* AgHgNaO$_2$ (space group No. 63): r²SCAN+rVV10 net magnetic moment 0.00 μB/formula unit
* double perovskite tricalcium tellurate: r²SCAN+rVV10 net magnetic moment 0.00 μB/formula unit
* Cs$_2$F$_6$Rh (space group No. 164): DFT (PBEsol) (remark: another spin order may be lower) net magnetic moment 1.00 μB/formula unit
* SnAs2O7 (space group P21/c): r²SCANh net magnetic moment 0.00 μB/formula unit
* alpha-boric oxide: PBE0 net magnetic moment 0.00 μB/formula unit
* Mo$_2$NOs$_2$ (space group No. 194): vdW-DF-cx net magnetic moment 0.00 μB/formula unit
* BrCl$_5$Pd$_3$ (space group No. 2): r²SCAN+rVV10 net magnetic moment 0.00 μB/formula unit
* zirconium diphosphide (ZrP$_2$) (space group No. 62): r²SCAN+rVV10 net magnetic moment 0.00 μB/formula unit
* C$_2$N$_2$NiS$_2$ (space group No. 12): PBEsol+SOC (remark: other calculations of this phase find no net moment) net magnetic moment 2.00 μB/formula unit
* CsO$_6$PS (space group No. 11): DFT (r2SCAN) net magnetic moment 0.00 μB/formula unit
* HfO$_7$Ta$_2$ (space group No. 19): r²SCAN+rVV10 net magnetic moment 0.00 μB/formula unit
* Sr2LaAlO5 (space group Ima2): hybrid DFT (HSE06) net magnetic moment 0.00 μB/formula unit
* MgAl10O15 (space group P3): DFT (r2SCAN) net magnetic moment 0.00 μB/formula unit
* GdMnPb$_2$Ru (space group No. 119): DFT (r2SCAN) (remark: another spin order may be lower) net magnetic moment 3.79 μB/formula unit
* CoGe$_4$Ni$_3$ (space group No. 6): DFT (PBEsol) net magnetic moment 0.00 μB/formula unit
* O$_{24}$P$_6$V$_4$Zn (space group No. 2): r²SCAN+U net magnetic moment 0.00 μB/formula unit